Calculated properties

Crystal; System; Theory; Remark; Result
Te-for-Si substitution at the abrupt interface of SiO2 with (111)-oriented Si; 2D concentration of 1.95×10¹⁴ atoms per cm²; DFT-r2SCAN; "another sort of site lies lower; energies inside the oxide are probably several eV too high; a lone dopant may differ; an idealized interface; this method failed its lab check"; "energy for Si-site substitution in the SiO2 interior with respect to the main interfacial site 5.69 eV; energy for O-site substitution in the SiO2 interior with respect to the main interfacial site -0.47 eV"
interfacial gallium impurity on silicon lattice sites, NiSi2(110) on Si(110); 2D concentration of 1.59×10¹⁴ atoms per cm²; DFT-HSE06; "an idealized interface; the same calculation in r2SCAN failed its lab check"; "ΔE vs. main interface site (Si site, Si interior) 1.31 eV; solute energy relative to the main interface site (Si site, third atomic layer on the Si side) 0.88 eV; site energy w.r.t. the main interface site (substituting for Si, 1st NiSi2 atomic layer) 0.00 eV; energy difference ΔE (Si site in the 2nd NiSi2 atomic plane minus main interfacial site) 0.04 eV; energy for Si-site substitution in the NiSi2 interior with respect to the main interfacial site -0.08 eV"
N in place of Si at the interface of NiSi(010) on Si(001); 1.69×10¹⁴ per cm²; DFT-r2SCAN; "another sort of site lies lower; a nearly equal site gives another shift; a lone dopant may differ; an idealized interface; this method failed its lab check"; "E(X_Ni, interface) − E(X, main interface site) -0.31 eV; site energy w.r.t. the main interface site (substituting for Si, 1st NiSi atomic layer) 0.00 eV; energy for Si-site substitution in the NiSi interior with respect to the main interfacial site 3.27 eV; energy for Ni-site substitution in the NiSi interior with respect to the main interfacial site 0.73 eV"
TiSi(001) film on Si(111) substrate, W on the Ti site at the interface; 2D concentration of 1.95×10¹⁴ atoms per cm²; DFT-HSE06; "the contact is strongly strained; an idealized interface; the same calculation in r2SCAN failed its lab check"; "energy difference ΔE (Ti site in the 2nd TiSi atomic plane minus main interfacial site) 0.00 eV; relative energy (substituting for Ti in atomic layer 3 of TiSi, vs. main interface site) 0.15 eV; energy for Ti-site substitution in the TiSi interior with respect to the main interfacial site 0.26 eV"
B_Si substitutional impurity at the WSi2(110)∥Si(111) interface; 2D concentration of 1.95×10¹⁴ atoms per cm²; DFT-HSE06; "the contact is strongly strained; a lone dopant may differ; an idealized interface; the same calculation in r2SCAN failed its lab check"; "ΔE vs. main interface site (Si site, Si interior) 1.59 eV; solute energy relative to the main interface site (Si site, third atomic layer on the Si side) 1.01 eV; site energy w.r.t. the main interface site (substituting for Si, 1st WSi2 atomic layer) 0.00 eV; energy for Si-site substitution in the WSi2 interior with respect to the main interfacial site 1.62 eV"
La substituting for Co at the CoSi2(001)/Si0.5Ge0.5(001) interface; 2D concentration of 1.62×10¹⁴ atoms per cm²; DFT-r2SCAN; "another sort of site lies lower; the contact is strongly strained; a lone dopant may differ; an idealized interface; this method failed its lab check"; "E(X_Ge, interface) − E(X, main interface site) -1.14 eV; E(X_Co, interface) − E(X, main interface site) 0.00 eV; relative energy (substituting for Co in atomic layer 3 of CoSi2, vs. main interface site) 2.96 eV; energy for Co-site substitution in the CoSi2 interior with respect to the main interfacial site 2.98 eV; energy for Si-site substitution in the CoSi2 interior with respect to the main interfacial site 2.86 eV"
substitutional Zr on the Pt site at the PtSi(110)/Si0.5Ge0.5(111) interface; 2D concentration of 1.25×10¹⁴ atoms per cm²; DFT-r2SCAN; "another sort of site lies lower; an idealized interface; this method failed its lab check"; "energy for Si-site substitution in the Si0.5Ge0.5 interior with respect to the main interfacial site 2.95 eV; energy for Ge-site substitution in the Si0.5Ge0.5 interior with respect to the main interfacial site 3.04 eV; relative energy (substituting for Si in atomic layer 3 of PtSi, vs. main interface site) -0.72 eV; site energy w.r.t. the main interface site (substituting for Pt, 4th PtSi atomic layer) 0.00 eV; energy for Pt-site substitution in the PtSi interior with respect to the main interfacial site 0.79 eV"
interfacial H interstitial, MoSi2(001) on Si(110); 2D concentration of 1.59×10¹⁴ atoms per cm²; DFT-HSE06; "the contact is strongly strained; an idealized interface; the same calculation in r2SCAN failed its lab check"; "energy of an interstitial in Si away from the interface, relative to the main interface site 1.81 eV; interfacial interstitial energy relative to the main interface site 0.00 eV; interstitial site energy in the bulk-like region of MoSi2, referenced to the main interfacial site 0.98 eV"